Q: What does DFT-HSE06 give for Sb on Sn's site next to Ta on Sn's site in rutile SnO2 [P42/mnm] (remark: shallow levels aren't counted)?
A: The only stable defect charge is 2 e.

Q: What does DFT-HSE06 give for P on Si's site in 4H-SiC [P63mc] (remark: shallow levels aren't counted)?
A: The only stable defect charge is 1 e.